DFT results

| Formula | Symmetry | Functional | Result |
|---|---|---|---|
| CdInPSe | R3m | DFT (r2SCAN) | unit cell volume (hexagonal axes, 12 atoms) 326.3 Å³; volume per atom 27.19 Å³ |
| MgAuZn | P-62m | DFT (r2SCAN) | unit cell volume (Z = 3) 159.7 Å³ |
| rock salt SnTe | - | vdW-DF3-opt2 | unit cell volume 257.1 Å³; number of formula units Z 4; volume per atom 32.14 Å³ |
| Ca2TiSnO6 | Fm-3m | MACE-MPA-0 (machine-learned potential) | unit cell volume (Z = 4) 503.3 Å³ |